| formula | theory | remark | out-of-plane static dielectric constant of the film material (bulk value) | bulk ε∞ of the film material along the surface normal |
|---|---|---|---|---|
| P63mc AlN(10-10) on Im-3m Mo(110) | r²SCAN+rVV10 | this method missed its lab check | 7.74 | 4.19 |